DFT results

* Ag2CuPO4 in P1, triclinic: HSE06+SOC S (undoped, 900 K) -645 μV/K
* CaMoN3 in C2/m, monoclinic: HSE06+SOC Seebeck coefficient along the maximum-conductivity direction at zero doping and T = 900 K 170 μV/K, thermopower S at 900 K (undoped, direction of second-highest electrical conductivity) 167 μV/K, Seebeck coefficient S of the undoped material at 900 K along the principal axis of lowest conductivity -675 μV/K